Na2CuO2 [Immm], start: HSE06 / spin-polarised G0W0 from HSE06 / onset of empty d states above E_C in HSE06-based G0W0: 1.09 eV
CuVP2S6 [P1] / spin-polarised G0W0 from HSE06 / onset of empty d states above E_C in HSE06-based G0W0: 0.00 eV